Computed values

When the Ca-Mg-Ag compound Ca8Mg2Ag [C2/m, no. 12] is calculated with r2SCAN, the volume is 35.5 Å³ per atom. We ran M06-SX on the Pd-In compound PdIn [Pm-3m, no. 221] and found that its volume is 17.7 Å³ per atom. We ran r2SCAN on the Sc-Pd-Cu-Ga compound ScPdCuGa [F-43m, no. 216] and found that its volume is 15.3 Å³ per atom. We ran r2SCAN on SrZn(OH)4·H2O [P-1, no. 2] and found that its volume is 10.0 Å³ per atom. We ran r2SCAN on Ti4NiGe3 (titanium nickel germanide) [I4/mcm, no. 140] and found that its volume is 15.0 Å³ per atom. We ran vdW-DF2 on Rb2AsOF5 [I4mm] (-0.5% biaxial strain in the (110) plane) and found that its volume is 18.1 Å³ per atom. When the Zn-Al compound Zn3Al [Pm-3m, no. 221] is calculated with HSE06, the volume is 15.7 Å³ per atom. When ordered Ge0.75Si0.25 [Pmma, no. 51] ((010) biaxial strain, ε = -1.5%) is calculated with r2SCAN, the volume is 21.5 Å³ per atom.